Computed values

PBEsol predicts that Sn₅GeSi₃C₃ [Cm, No. 8] ((010) biaxial strain, ε = +1%) has a lowest optical phonon at the zone centre (negative if imaginary) of 67.77 cm⁻¹.
PBEsol predicts that TiRh2NiB [P4/mmm] has a lowest optical phonon at the zone centre (negative if imaginary) of 64.45 cm⁻¹.
PBEsol gives Al₃TaTi₂ [Cmmm, No. 65] a lowest optical phonon at the zone centre (negative if imaginary) of 190.7 cm⁻¹.
PBEsol gives CsBrF₆ (cesium hexafluorobromate(V)) [R3̄m, No. 166] ((112̄0) biaxial strain, ε = +2.25%) (remark: doubtful: the result may owe much to the strain of another method's geometry) a lowest optical phonon at the zone centre (negative if imaginary) of -39.88 cm⁻¹.
HSE06+D3(BJ) predicts that CuSe (cupric selenide) [Pmmn, No. 59] has a lowest optical phonon at the zone centre (negative if imaginary) of 59.36 cm⁻¹.
HISS gives HfTeH₂ [R3m, No. 160] a lowest optical phonon at the zone centre (negative if imaginary) of 144.8 cm⁻¹.
r²SCAN predicts that TaCoGe [P4/nmm] (on the lattice of ZrCoGe) has a lowest optical phonon at the zone centre (negative if imaginary) of 74.03 cm⁻¹.
PBEsol predicts that ZnCr₄ [I4/m, No. 87] has a lowest optical phonon at the zone centre (negative if imaginary) of 200.7 cm⁻¹.
PBEsol gives Al₂Sc₅N₇ [R3̄m, No. 166] ((0001) biaxial strain, ε = +1.5%) a lowest optical phonon at the zone centre (negative if imaginary) of 89.81 cm⁻¹, a mean lattice thermal conductivity at 300 K of 15.45 W/(m K), a lattice thermal conductivity across the c axis at 300 K of 15.39 W/(m K), a lattice thermal conductivity along the c axis at 300 K of 15.57 W/(m K) and a mean lattice thermal conductivity at 300 K with a single isotope of each element of 15.45 W/(m K).
PET-OMat-S (machine-learned potential) predicts that Mg₄Hg₂SeTe₅ [P3m1, No. 156] ([112̄0] axis strained uniaxially by +1.6%) has a lowest optical phonon at the zone centre (negative if imaginary) of 15.80 cm⁻¹.
PBEsol gives CrAu₄ [I4/m, No. 87] (remark: not the ground state) a lowest optical phonon at the zone centre (negative if imaginary) of 73.34 cm⁻¹.
vdW-DF-cx predicts that infinite-layer CuSrO₂ (+6.75% shear deformation between [110] and [001]) has a lowest optical phonon at the zone centre (negative if imaginary) of 134.7 cm⁻¹.
PBEsol predicts that In₂AsAlSb₄ [Pm, No. 6] has a lowest optical phonon at the zone centre (negative if imaginary) of 27.79 cm⁻¹.
r²SCAN gives Sn4S5 [I4/m] (+2.4% biaxial strain in the (110) plane) a lowest optical phonon at the zone centre (negative if imaginary) of -62.81 cm⁻¹.
r²SCAN gives zincblende Si₀.₅Ge₀.₅ (+3.6% [001] uniaxial strain, lateral dimensions fixed) a lowest optical phonon at the zone centre (negative if imaginary) of 399.6 cm⁻¹.
PET-OMat-S (machine-learned potential) gives ThK₂Sb₂ [P3̄m1, No. 164] a lowest optical phonon at the zone centre (negative if imaginary) of 77.94 cm⁻¹.
PBEsol gives GaRuSr₂ [R3m, No. 160] (under 1.5 GPa) a lowest optical phonon at the zone centre (negative if imaginary) of 78.31 cm⁻¹.
r²SCAN predicts that ordered ZnS₀.₇₅Se₀.₂₅ [R3m, No. 160] has a lowest optical phonon at the zone centre (negative if imaginary) of 49.93 cm⁻¹, a mean lattice thermal conductivity at 300 K of 17.99 W/(m K), a lattice thermal conductivity across the c axis at 300 K of 19.48 W/(m K) and a mean lattice thermal conductivity at 300 K with a single isotope of each element of 18.95 W/(m K).
MACE-MPA-0 (machine-learned potential) gives cubic cesium sodium iron chloride a lowest optical phonon at the zone centre (negative if imaginary) of 33.64 cm⁻¹.
PET-OMat-S (machine-learned potential) predicts that AuCoSr₂P [P4/mmm, No. 123] has a lowest optical phonon at the zone centre (negative if imaginary) of -43.98 cm⁻¹.
HSE06 predicts that ordered BaSn₀.₅Ge₀.₅ [Amm2, No. 38] has a lowest optical phonon at the zone centre (negative if imaginary) of 66.72 cm⁻¹.
r²SCAN gives MnNb₄ [I4/m, No. 87] (+3% (001) biaxial strain, out-of-plane dimension fixed) a lowest optical phonon at the zone centre (negative if imaginary) of 141.0 cm⁻¹.
PET-OMat-S (machine-learned potential) predicts that Ir (iridium) [R3̄m, No. 166] has a lowest optical phonon at the zone centre (negative if imaginary) of 91.41 cm⁻¹.
r²SCAN gives Au₂Nb [P6/mmm, No. 191] (under 4 GPa) a lowest optical phonon at the zone centre (negative if imaginary) of 58.80 cm⁻¹.
PBEsol predicts that ordered PbZr₀.₅Ti₀.₅O₃ [Cm, No. 8] ((010) biaxial strain, ε = -1.5%) has a lowest optical phonon at the zone centre (negative if imaginary) of 26.94 cm⁻¹.
Stillinger-Weber (force field) predicts that HgZn2SeTe2 [P3m1] has a lowest optical phonon at the zone centre (negative if imaginary) of 42.09 cm⁻¹.
r²SCAN predicts that In₂Cu [R3̄m, No. 166] has a lowest optical phonon at the zone centre (negative if imaginary) of 55.57 cm⁻¹.
PBEsol predicts that NiAs-type niobium(II) sulfide ([11̄00] axis strained uniaxially by +2%) has a lowest optical phonon at the zone centre (negative if imaginary) of 148.7 cm⁻¹.
PET-OMat-S (machine-learned potential) predicts that L12 SnPd₃ (+3.6% (001) biaxial strain, out-of-plane dimension fixed) has a lowest optical phonon at the zone centre (negative if imaginary) of 72.82 cm⁻¹.
HSE06 predicts that CaC2-III [C2/m] has a lowest optical phonon at the zone centre (negative if imaginary) of 93.80 cm⁻¹.
PBEsol predicts that Cu₃Ag₅ [P4/mmm, No. 123] ([110] axis strained uniaxially by +0.75%) has a lowest optical phonon at the zone centre (negative if imaginary) of 52.81 cm⁻¹.
PBEsol gives TaCs₃Te₂Po₂ [Fmm2, No. 42] a lowest optical phonon at the zone centre (negative if imaginary) of 22.59 cm⁻¹, a mean electronic relative permittivity of 5.096 and a long-wavelength refractive index (mean over directions) of 2.257.